DFT results

Q: What does r²SCAN give for DyZr3N2 (dysprosium zirconium nitride) in I4/mmm, tetragonal?
A: The cell volume V is 203.6 Å³, the number of atoms in the cell is 12 and the volume per atom is 16.97 Å³.

Q: What does PBE+U give for LiNiNO4 in Pnma, orthorhombic?
A: The cell volume (Z = 4) is 331.2 Å³.

Task: estimate the r²SCAN result for NbMoAl intermetallic in Imma, orthorhombic.
Answer: unit cell volume (Z = 4) 196.9 Å³

Task: estimate the DFT-LDA result for InGaSbBi in R3m, rhombohedral.
Answer: volume of the conventional unit cell (hexagonal axes, 12 atoms) 391.6 Å³ and volume per atom 32.63 Å³

Task: estimate the r²SCAN result for WMoIrAg intermetallic in Pmma, orthorhombic.
Answer: cell volume V 122.8 Å³, number of formula units Z 2 and volume per atom 15.34 Å³

Q: What does r²SCAN give for PbRhPuO6 (lead rhodium plutonium oxide) in P-31c, trigonal?
A: The unit-cell volume is 263.7 Å³, the number of formula units Z is 2 and the volume per atom is 14.65 Å³.

Q: What does MS0 give for SrPdBr6 (strontium palladium bromide) in R-3, rhombohedral?
A: The unit-cell volume (hexagonal axes, Z = 3) is 752.2 Å³.

Q: What does r²SCAN give for Pb2MgWO6 in Pnnm?
A: The unit cell volume (20 atoms) is 254.4 Å³.